Calculated properties

PBE+D3(BJ) gives an atomically thin sheet of ordered Hf0.5Zr0.5STe (Pm, #6) (number of layers: 2) a cleaving energy of 0.46 J/m². r²SCAN with the coupling to phonons predicts that Y2C2HCl (Cm, #8) has a r2SCAN Sommerfeld coefficient of 7.31 mJ/(mol K²). r²SCAN+rVV10 predicts that Ba2BiSb2 (C2/m) has a net magnetic moment μ of 0.00 μ_B/atom. r²SCAN+U predicts that Ba5Mo2Tc2O15 (P6_3mc, #186) (remark: the magnetic order is undecided) has a highest magnetic moment on any atom of 1.51 Bohr magnetons and a saturation magnetization of 0.00 T. r²SCAN+U gives Cs2CuFeF6 (Fm-3m, #225) a calculated E_g^dir of 0.73 eV. r²SCAN+rVV10 predicts that NaPr2Br6 (P-3, #147) has a formation energy of -1.99 eV per atom. r²SCAN+rVV10 gives Pb2O(CO3) (dilead oxide carbonate) (C2/m, #12) a calculated band-gap energy of 2.90 eV. DFT (PBEsol) predicts that Hf2ZrCr2N5 (R3m, #160) (biaxial ε_∥ = +0.5%, (0001) plane) has a density of electronic states g(E) within roughly 0.2 eV on either side of the Fermi level of 0.315 states/eV per atom, a spin polarization around the Fermi energy of -10.04 %, a highest spin moment of any atom of 2.386 Bohr magnetons, a strain energy per atom of 0.756 meV per atom and an average in-plane stress (tensile positive) of 2.518 GPa. revPBE predicts that Ta2VMoC2 (P3m1, #156) has an average volume per atom of 13.1 Å3/atom. hybrid DFT (HSE06) predicts that B2PS (P-3m1, #164) has an average volume per atom of 13.8 Å3/atom. DFT (r2SCAN) gives Zr2TiGeO8 (Cmmm, #65) an ion-clamped dielectric constant of 5.18, a wavenumber of the softest optical phonon of -102 1/cm, a max. Gamma-point phonon frequency (incl. LO/TO splitting) of 809 1/cm, a highest principal index of refraction of 2.36 and a largest principal Born effective charge of Zr of 6.14 e. MACE-MPA-0 (machine-learned potential) gives TaW2 (Fmmm) an average volume per atom of 16.8 Å3/atom.